Computed values

## SnSi7C2Ge6 (R3m)
BEEF-vdW results
conventional cell volume (hexagonal axes): 954.9 Å³
number of formula units Z: 3
volume per atom: 19.89 Å³

## hexagonal lithium peroxide (No. 194)
PBE results
conventional cell volume: 66.35 Å³
number of atoms in the cell: 8
volume per atom: 8.294 Å³